Calculated properties

r²SCAN gives Al4PAsSb2 (space group Amm2) a unit cell volume (16 atoms) of 405.9 Å³ and a volume per atom of 25.37 Å³. GGA-PBEsol gives AuSn3 (space group P4/mmm) a unit cell volume (Z = 1) of 101.7 Å³ and a volume per atom of 25.42 Å³. r²SCAN predicts that C15 yttrium dialuminide has a unit cell volume of 484.6 Å³, a number of formula units Z of 8 and a volume per atom of 20.19 Å³. r²SCAN+U+rVV10 gives VO(SO4)·5H2O (space group Pmn21) a unit cell volume of 397.3 Å³ and a number of atoms in the cell of 44. r²SCAN gives Fe3Pt4Cu (space group P4/mmm) a unit cell volume (8 atoms) of 110.3 Å³. GGA-PBEsol predicts that Rh4SiP (space group R-3m) has a unit cell volume (hexagonal axes, 18 atoms) of 251.8 Å³ and a volume per atom of 13.99 Å³. r²SCAN predicts that weberite-type Na2MgScF7 has a unit cell volume (44 atoms) of 568.9 Å³. GGA-PBEsol predicts that CaPbTeO6 (space group P312) has a unit cell volume (9 atoms) of 126.5 Å³. HSE predicts that HfSiP2 (space group Pm) has a unit cell volume of 65.90 Å³, a number of formula units Z of 1 and a volume per atom of 16.47 Å³. r²SCAN+rVV10 gives Rb2AgPuCl6 (space group I4/m) a unit cell volume of 592.0 Å³, a number of atoms in the cell of 20 and a volume per atom of 29.60 Å³. RPBE gives spinel CuRh2S4 (space group Fd-3m) a unit cell volume of 987.8 Å³ and a number of formula units Z of 8. r²SCANh gives Li5Lu5Mg2O12 (space group P42/nmc) a unit cell volume (48 atoms) of 543.4 Å³. r²SCAN gives ZrTa2C2 (space group R-3m) a unit cell volume (hexagonal axes) of 202.7 Å³ and a number of formula units Z of 3. GGA-PBEsol predicts that SrAg2GeS4 (space group I222) has a unit cell volume (16 atoms) of 347.8 Å³. r²SCAN predicts that Pt5InSi (space group P4/mmm) has a unit cell volume (Z = 1) of 111.2 Å³. GGA-PBEsol predicts that cubic perovskite strontium titanium trioxide has a unit cell volume of 58.90 Å³, a number of atoms in the cell of 5 and a volume per atom of 11.78 Å³. HSE predicts that Cs4SnPb3Sb4 (space group P3m1) has a unit cell volume (12 atoms) of 515.7 Å³. r²SCAN predicts that bismuth sesquioxide (space group P-3m1) has a unit cell volume (5 atoms) of 76.82 Å³. r²SCAN gives Ni2GeSi (space group Pmc21) a unit cell volume of 100.8 Å³, a number of formula units Z of 2 and a volume per atom of 12.60 Å³. GGA-PBEsol gives BeZn3STe3 (space group R3m) a unit cell volume (hexagonal axes, 24 atoms) of 577.3 Å³ and a volume per atom of 24.05 Å³. GGA-PBE gives strontium zirconium trioxide (space group P4mm) a unit cell volume (5 atoms) of 73.14 Å³. GGA-PBE gives Cu2SiO4 (space group I41/amd) a unit cell volume of 323.3 Å³ and a number of atoms in the cell of 28. r²SCAN predicts that trilithium vanadate (space group P-43m) has a unit cell volume (Z = 1) of 131.7 Å³. r²SCAN predicts that YAgCuCd (space group F-43m) has a unit cell volume of 312.7 Å³ and a number of formula units Z of 4.